DFT results

Q: What does r2SCAN+rVV10 with HSE06 band edges give for hexagonal BN(0001) contacted by cubic Laves phase LuIr$_2$(111) (remark: this method failed a lab check: a barrier's change between two metals on one substrate)?
A: The n-type barrier height is 1.96 eV and the p-type barrier height is 3.56 eV.

Task: estimate the r2SCAN+rVV10 with HSE06 band edges result for P63/mmc Zr(0001) on P4/nmm TmOI(001) (remark: this method failed a lab check: a barrier's change between two metals on one substrate; 4f levels left out).
Answer: n-type barrier height 0.707 eV and p-type barrier height 3.31 eV

Task: estimate the r2SCAN+rVV10 with HSE06 band edges result for tetragonal MgF$_2$(100) contacted by tetragonal BaNb$_4$O$_6$(001) (remark: this method failed a lab check: a barrier's change between two metals on one substrate).
Answer: n-type barrier height 2.11 eV and p-type barrier height 7.52 eV

Q: What does r2SCAN with HSE06 band edges give for Pd2Ge on N-terminated diamond(001) (remark: this method failed its lab check)?
A: The n-type barrier height is 3.27 eV and the p-type barrier height is 2.02 eV.

Q: What does r2SCAN+rVV10 with HSE06 band edges give for hexagonal BN(0001) contacted by tetragonal Mo$_2$N(001) (remark: this method failed a lab check: a barrier's change between two metals on one substrate)?
A: The n-type barrier height is 1.63 eV and the p-type barrier height is 3.89 eV.

Task: estimate the r2SCAN+rVV10 with HSE06 band edges result for P6/mmm TaB2(0001) on P-3m1 Li2CeP2(0001) (remark: this method failed a lab check: a barrier's change between two metals on one substrate).
Answer: n-type barrier height 0.32 eV and p-type barrier height 1.12 eV

Q: What does r2SCAN+rVV10 with HSE06 band edges give for monolayer BiOBr on Ir(100) (remark: this method failed a lab check: a barrier's change between two contacts, against spectra)?
A: The n-type barrier height is -0.238 eV and the p-type barrier height is 3.35 eV.

Task: estimate the r2SCAN with HSE06 band edges result for Ca on Ge(110).
Answer: n-type barrier height 0.561 eV and p-type barrier height 0.0918 eV

Q: What does r2SCAN+rVV10 with HSE06 band edges give for trigonal Sm$_2$O$_2$Se(01-11) contacted by tetragonal FePt(001) (remark: this method failed a lab check: a barrier's change between two metals on one substrate; 4f levels left out)?
A: The n-type barrier height is 0.817 eV and the p-type barrier height is 2.15 eV.

Task: estimate the r2SCAN+rVV10 with HSE06 band edges result for P42/mnm IrO2(101) on F-43m InP(110) (remark: this method failed a lab check: a barrier's change between two metals on one substrate).
Answer: n-type barrier height 0.44 eV and p-type barrier height 0.94 eV

Q: What does r2SCAN+rVV10 with HSE06 band edges give for a Mo(100) contact to ML PtTe$_2$ (remark: the sheet didn't stay whole; this method failed a lab check: a barrier's change between two contacts, against spectra)?
A: The n-type barrier height is 1.189 eV and the p-type barrier height is -0.538 eV.

Q: What does r2SCAN+rVV10 with HSE06 band edges give for cubic C(111) contacted by full-Heusler Co$_2$MnSn(111), lattice match 2 (remark: this method failed a lab check: a barrier's change between two metals on one substrate)?
A: The n-type barrier height is 3.82 eV and the p-type barrier height is 1.49 eV.

Q: What does r2SCAN with HSE06 band edges give for the TiRe/α-Ga$_2$O$_3$(0001) metal-semiconductor junction (remark: this method failed its lab check)?
A: The n-type barrier height is -0.22 eV and the p-type barrier height is 4.84 eV.

Q: What does r2SCAN with HSE06 band edges give for the ScSb/InP(001) metal-semiconductor junction (remark: this method failed its lab check)?
A: The n-type barrier height is -0.16 eV and the p-type barrier height is 1.50 eV.

Task: estimate the r2SCAN+rVV10 with HSE06 band edges result for Mo(110) on top of ZrSiO$_4$(100) (zircon type).
Answer: n-type barrier height 1.91 eV

Q: What does r2SCAN with HSE06 band edges give for NbAl3 on AlAs(110) (remark: this method failed its lab check)?
A: The n-type barrier height is 0.61 eV and the p-type barrier height is 1.38 eV.